DFT results

crystal; space group; method; result
CaGa2MoO6; C2/c; r²SCAN+U; "number of 2p electrons per oxygen atom in filled states 5.0; occupied O 2p band centre relative to the VBM -3.65 eV"
Ag2 Se4 Sn1 Y1; P2/m; DFT-r2SCAN; "number of 4d electrons per silver atom in filled states 9.9; DOS-weighted average of E − EF over occupied Ag 4d states -3.72 eV; number of 4d electrons per yttrium atom in filled states 1.8; number of 5s electrons per tin atom in filled states 1.7; DOS-weighted average of E − EF over occupied Sn 5s states -6.41 eV; number of 5p electrons per tin atom in filled states 1.8"
europium(II) metaborate; Pbcn; DFT-r2SCAN; Eu magnetic moment 6.76 μ_B
Au2 Ba1 Ge1 Se4; I222; r²SCAN+rVV10; "mean Bader atomic volume of barium 28.7 Å³; mean Bader atomic volume of gold 27.1 Å³; mean Bader atomic volume of germanium 15.3 Å³; mean Bader atomic volume of selenium 30.4 Å³"